Calculated properties

Crystal	Space group	Functional	Remark	Electron effective mass [electron masses]
high-pressure orthorhombic iron tetraphosphide	-	HSE06	-	0.63
zirconium manganese oxide (ZrMn<sub>2</sub>O<sub>6</sub>)	P-31m	r2SCAN	not the ground state; doubtful	1.16
Ca5OSe4	I-4m2	PBEsol	-	0.35
thallium indium gallium iodide (TlInGa<sub>2</sub>I<sub>4</sub>)	P2/m	r²SCAN+rVV10	-	0.30
C<sub>5</sub>H<sub>13</sub>NO	P2<sub>1</sub>/c	r²SCAN+rVV10	-	2.70
CdIn<sub>2</sub>SiO<sub>6</sub>	R3	rMS-RPBEl	-	0.21
strontium silver gold oxide (Sr<sub>2</sub>AgAuO<sub>4</sub>)	C2/m	r2SCAN	-	1.30
KCu2IBrCl	P21/m	r²SCAN+rVV10	-	0.40